formula  symmetry  functional  shortest nearest-neighbor distance [angstrom]
Ag₂CuSn  P2₁/m  DFT-PBEsol  2.693
NiAgAl₂  C2/m  DFT-PBE  2.532